Computed values

r2SCAN predicts that Cs2Hg3C22 (P2/m) has a heat of formation of -0.04 eV per atom.
r2SCAN predicts that RbAlSi (P4/nmm) has a rubidium electric field gradient (Vzz) of 2.58 ×10²¹ V/m², an electric field gradient asymmetry η at the rubidium nucleus of 0.00, a magnitude of CQ(Rb) of 8.33 MHz, a highest-frequency Rb NQR line of 4.16 MHz, an aluminum electric field gradient (Vzz) of -0.41 ×10²¹ V/m² and an electric field gradient asymmetry η at the aluminum nucleus of 0.00.
r2SCAN + spin-orbit coupling predicts that Sc3PbB (Pm-3m) (remark: The undoped crystal's own electrons and holes change the coefficient by 10 μV/K or more up to 10²¹ per cm³ at 300 K, up to 10²¹ at 600 K and up to 10²¹ at 900 K, and the second set's often at heavier doping and lower temperature too. Those values hang on the overlap, and on giving electrons and holes the same relaxation time. r2SCAN can close a real gap. HSE06 gives these bands no gap) has a thermopower S (undoped, T = 300 K) of 40 μV/K, a thermopower S (undoped, T = 600 K) of 39 μV/K and a thermopower S (undoped, T = 900 K) of 36 μV/K.
r2SCAN predicts that Sr2ZnTeS5 (Cmc21) has a density of 4.08 g cm⁻³.
r2SCAN+rVV10 predicts that BaPtBi (P-6m2) has a magnitude of CQ(Bi) of 268 MHz and a highest-frequency Bi NQR line of 44.6 MHz.
r2SCAN+U gives MnTeO2 (R-3m) an ε2 at 3 eV excluding the intraband (Drude) term of 2.8 and an ε2 at 5 eV excluding the intraband (Drude) term of 5.0.
r2SCAN predicts that cobalt-tantalum-tungsten metallic glass (84 at.% Co, 10 at.% Ta and 6 at.% W) (remark: a learned potential made the glass; some cells are partly ordered; this method failed its lab check) has a phonon thermal conductivity at 300 K of 0.75 W m⁻¹ K⁻¹.
r2SCAN gives PdAuF5 (P-1) a C24 of -3.3 GPa, a C25 of -1.4 GPa, a C26 of -4.0 GPa, a C34 of 4.6 GPa, a C35 of -12.6 GPa and a C36 of -6.3 GPa.